Simulation summary

We ran r2SCAN meta-GGA on ZnSi2P3 in Imm2 and found that its imaginary part of the interband dielectric function at 3 eV is 3.9 and its imaginary part of the interband dielectric function at 5 eV is 15.

We ran r²SCAN+rVV10 on ThReBr in P-3m1 and found that its imaginary part of the interband dielectric function at 3 eV is 9.2 and its imaginary part of the interband dielectric function at 5 eV is 7.9.

We ran r²SCAN+rVV10 on InGeTe in R-3m and found that its imaginary part of the interband dielectric function at 3 eV is 12 and its imaginary part of the interband dielectric function at 5 eV is 9.6.

When Nb4GeB2As in P-6m2 is calculated with r2SCAN meta-GGA, the imaginary part of the interband dielectric function at 0.5 eV is 29, the imaginary part of the interband dielectric function at 0.75 eV is 26, the imaginary part of the interband dielectric function at 1 eV is 33, the imaginary part of the interband dielectric function at 1.25 eV is 28, the imaginary part of the interband dielectric function at 1.5 eV is 21 and the imaginary part of the interband dielectric function at 2 eV is 19.

When La5ZnSe4 in I4/m is calculated with r²SCAN+rVV10, the imaginary part of the interband dielectric function at 0.5 eV is 45, the imaginary part of the interband dielectric function at 0.75 eV is 37, the imaginary part of the interband dielectric function at 1 eV is 30, the imaginary part of the interband dielectric function at 1.25 eV is 19, the imaginary part of the interband dielectric function at 1.5 eV is 11 and the imaginary part of the interband dielectric function at 2 eV is 5.7.

We ran r2SCAN meta-GGA on Cr5Rh in P4/mmm and found that its imaginary part of the interband dielectric function at 0.5 eV is 33, its imaginary part of the interband dielectric function at 0.75 eV is 21, its imaginary part of the interband dielectric function at 1 eV is 23, its imaginary part of the interband dielectric function at 1.25 eV is 27, its imaginary part of the interband dielectric function at 1.5 eV is 33 and its imaginary part of the interband dielectric function at 2 eV is 26.

We ran r2SCAN meta-GGA on Ti2NbC3 in Pnma and found that its imaginary part of the interband dielectric function at 3 eV is 22 and its imaginary part of the interband dielectric function at 5 eV is 11.

When MnNi2InN in P4/mmm is calculated with r2SCAN meta-GGA, the imaginary part of the interband dielectric function at 0.5 eV is 26, the imaginary part of the interband dielectric function at 0.75 eV is 26, the imaginary part of the interband dielectric function at 1 eV is 27, the imaginary part of the interband dielectric function at 1.25 eV is 22, the imaginary part of the interband dielectric function at 1.5 eV is 20 and the imaginary part of the interband dielectric function at 2 eV is 15.

When Am2ZrTiO6 in I4/m is calculated with r²SCAN+U, the imaginary part of the interband dielectric function at 0.5 eV is 11, the imaginary part of the interband dielectric function at 0.75 eV is 12, the imaginary part of the interband dielectric function at 1 eV is 11, the imaginary part of the interband dielectric function at 1.25 eV is 7.4, the imaginary part of the interband dielectric function at 1.5 eV is 1.3 and the imaginary part of the interband dielectric function at 2 eV is 0.75.

We ran r2SCAN meta-GGA on ScAg4In in F-43m and found that its imaginary part of the interband dielectric function at 3 eV is 11 and its imaginary part of the interband dielectric function at 5 eV is 4.6.

We ran r2SCAN meta-GGA on Ca2PdPt4Ga3 in P-4m2 and found that its imaginary part of the interband dielectric function at 3 eV is 10 and its imaginary part of the interband dielectric function at 5 eV is 6.1.

We ran r2SCAN meta-GGA on Zr2Ru5ZnSi2 in P4/mbm and found that its imaginary part of the interband dielectric function at 0.5 eV is 47, its imaginary part of the interband dielectric function at 0.75 eV is 19, its imaginary part of the interband dielectric function at 1 eV is 15, its imaginary part of the interband dielectric function at 1.25 eV is 22, its imaginary part of the interband dielectric function at 1.5 eV is 24 and its imaginary part of the interband dielectric function at 2 eV is 24.

When MgPt4Al3 in Pmma is calculated with r2SCAN meta-GGA, the imaginary part of the interband dielectric function at 3 eV is 9.3 and the imaginary part of the interband dielectric function at 5 eV is 6.2.

We ran r2SCAN meta-GGA on CrFeRh6 in P4/mmm and found that its imaginary part of the interband dielectric function at 3 eV is 18 and its imaginary part of the interband dielectric function at 5 eV is 4.8.

When Ba2AuIn3Ga4 in P-4m2 is calculated with r2SCAN meta-GGA, the imaginary part of the interband dielectric function at 3 eV is 15 and the imaginary part of the interband dielectric function at 5 eV is 5.1.

When UGa2 in P6/mmm is calculated with r2SCAN meta-GGA, the imaginary part of the interband dielectric function at 0.5 eV is 38, the imaginary part of the interband dielectric function at 0.75 eV is 28, the imaginary part of the interband dielectric function at 1 eV is 29, the imaginary part of the interband dielectric function at 1.25 eV is 24, the imaginary part of the interband dielectric function at 1.5 eV is 23 and the imaginary part of the interband dielectric function at 2 eV is 24.